* BaSc2F8 [C2/m], temperature: 300: HSE06 hybrid DFT largest principal value of the lattice thermal conductivity tensor at 300 K (HSE06, phonon BTE) 2.94 W/(m K), mean phonon thermal conductivity κ_ph at 300 K for isotopically pure material (Boltzmann transport, HSE06) 2.47 W/(m K), fractional four-phonon scattering rate Γ_4/Γ_tot of heat-carrying phonons at 300 K from the HSE06 Boltzmann transport equation (BTE) 8.0 %, HSE06 BTE mean free path Λ_50 at 50% thermal conductivity accumulation at 300 K 5.2 nm, phonon thermal conductivity along a at 300 K from the BTE with HSE06 force constants 2.64 W/(m K), κ_lat along the b axis at 300 K from the phonon Boltzmann equation in HSE06 2.07 W/(m K)
* Zn5Hg2S6Se [Imm2]: r2SCAN meta-GGA calculated minimum direct energy gap 0.884 eV
* Pd2Ag4Au5 [C2/m]: r2SCAN meta-GGA Bader volume averaged over Pd sites 16.1 Å^3, Bader volume averaged over Ag sites 16.7 Å^3, Bader volume averaged over Au sites 18.4 Å^3
* GaPSe4 [I-4]: r²SCAN+rVV10 shifted to the HSE06 gap ordinary refractive index at 589 nm 2.83, n_c(589 nm) 2.77
* Fm-3m HfN (100)/Fm-3m K2S (111) stack: r²SCAN+rVV10 shortest nearest-neighbor distance across the interface 2.74 Å, interfacial dipole energy 1.68 eV
* monoclinic BaBiO3(20-1) surface [C2/m], outermost layer a half-occupied layer of Bi, subsurface O: r2SCAN meta-GGA work function φ 3.14 eV
* Na2O2 [P-62m]: r2SCAN meta-GGA ε_inf 2.36, ionic contribution to the dielectric constant 2.93, refractive index 1.54, optical birefringence 0.162, R (below E_g) 0.045, electronic contribution to the polarizability 3.61 Å³ per formula unit
* Ca3Nd2UN6 [C2/m]: r2SCAN meta-GGA (remark: 4f levels left out) hull distance 8 meV/atom, calculated density 6.42 g/cm3
* Y7Au2Te2(010) surface [Imm2], outermost layer Y, subsurface Y and Y and, on the other side, outermost layer YTe2, subsurface Y: r2SCAN meta-GGA average surface energy of the two slab faces 0.83 J/m^2, mean direction-averaged surface stress (tensile positive) 0.9 N/m
* Pb2TiO(SeO3)2ClF [P21]: r2SCAN meta-GGA m_h at 9° to [100] 2.4 mₑ, b-axis hole mass m_h,b 4.4 mₑ, hole effective mass at 9° from the c* axis 6.7 mₑ
* Pt6Mn5Cu [C2/m]: MACE-MPA-0 (machine-learned potential) (remark: not the ground state; without LO-TO splitting) highest Γ-point phonon frequency 224 1/cm
* Sc2SbS [Pnma]: r2SCAN meta-GGA shear modulus of elasticity 52 GPa, tensile modulus 130 GPa
* F-43m AlP (110) grown on P-4m2 AlGaAs2 (112) [zincblende (110)], lattice match 2: r²SCAN+rVV10 (remark: not checked against measurements) hole barrier from AlP into AlGaAs2 -0.90 eV, electron barrier from AlGaAs2 into AlP -0.39 eV
* Ba3Dy4O9 [R32]: r2SCAN meta-GGA (remark: signs depend on the cell's orientation) d11 coefficient 0.2 pC/N, d14 coefficient -4.5 pC/N
* CaPbF6 [Fm-3m]: r2SCAN meta-GGA calculated minimum direct band gap with spin-orbit coupling 4.54 eV
* RhPt4Cu5 [P-1]: r2SCAN meta-GGA DOS at the Fermi level 0.62 per eV per atom
* HgIn2Se3S [R-3m]: HSE06 hybrid DFT calculated direct gap E_g^dir 0.73 eV, calculated band gap with SOC 0.54 eV
* WMnFe4 [F-43m]: r²SCAN with spin–orbit coupling W orbital magnetic moment (spin quantization axis along a) -0.006 μB, Mn orbital magnetic moment (spin quantization axis along a) 0.004 μB, Fe orbital magnetic moment (spin quantization axis along a) 0.050 μB
* BaRh2Si2 [P21/c], (110) surface, ending in Ba over BaSi: r2SCAN meta-GGA change in distance of the outermost Ba atoms from the slab midplane on relaxation 0.05 Å
* NaNi2CoO6 [C2/m]: r²SCAN+U magnitude of C_Q(Ni) 4.20 MHz, highest Ni NQR frequency 2.17 MHz, V_zz(Co) 1.99 ×10²¹ V/m², electric field gradient asymmetry η at the cobalt nucleus 0.47, magnitude of C_Q(Co) 20.2 MHz, highest Co NQR frequency 4.23 MHz
* bulk 2H-MoS2, diffusion of interstitial Li, q=+1: HSE06 hybrid DFT migration energy for two-dimensional diffusion in the (0 0 1) plane 0.46 eV
* LaCoGeN [P4/nmm], (100) surface, 3.8 Å film: HSE06 hybrid DFT calculated band gap E_g 0.00 eV
* Ba3Ga(BO3)3 [R-3]: r2SCAN meta-GGA magnitude of C_Q(B) 2.67 MHz, highest B NQR frequency 1.34 MHz
* C8H5FeNO2S [P21/m]: r²SCAN+rVV10 elastic stiffness constant C46 -0.8 GPa
* MoO3 [P63], biaxially strained by +1.2% in the (10-10) plane: HSE06+BSE lowest direct exciton binding energy 0.689 eV, energy of the lowest optically active exciton 3.355 eV, n(589 nm) with excitonic effects 2.585; vs lab value: unstrained MoO3 (Pnma): refractive index 2.3
* CdZn4Te4Se(010) surface [Imm2], outermost layer Zn, subsurface Te, Te, Zn and CdSe, from the bulk band edges: r²SCAN+rVV10 valence band maximum below the vacuum level 5.38 eV
* MoSTe [Pmmn], two-dimensional (2D) nanosheet, 1 layer thick: sX-LDA valence band maximum below the vacuum level 5.55 eV
* LuZn2SbSO5 [P1]: DFT (PBEsol) hole effective mass (harmonic mean over directions) 0.981 mₑ, isotropic shear modulus μ (Hill approximation) 57.10 GPa, Hill-averaged Young's modulus 151.1 GPa, VRH Poisson's ratio 0.324, polycrystalline P-wave velocity 5.625 km/s
* V5CP2 [Pbam]: r2SCAN meta-GGA average volume per atom 11.6 Å³ per atom
* Sr2CdH6 [Fm-3m]: DFT (PBEsol) calculated band gap E_g 0.92 eV
* beta-quartz-type BeF2: r²SCAN shifted to the HSE06 gap lowest photon energy with direct absorption coefficient α_dir ≥ 1 μm⁻¹ 11.17 eV, calculated onset–gap separation (E_onset − E_gap) 0.74 eV, lowest photon energy with direct absorption coefficient α_dir ≥ 10 μm⁻¹ 11.53 eV, α_dir(589 nm) 0.00 per μm, ideal PCE at 0.5 μm absorber thickness (direct transitions only) 0.0 %
* Bi2Sn2Te5 [P-3m1]: r²SCAN+rVV10 Pugh's ductility index (B/G) 1.66, speed of sound (longitudinal) 2.79 km/s, sound velocity v_T (shear mode) 1.61 km/s, Debye sound velocity v_D 1.79 km/s, Debye characteristic temperature 164 K, minimum lattice thermal conductivity κ_min 0.32 W/(m K)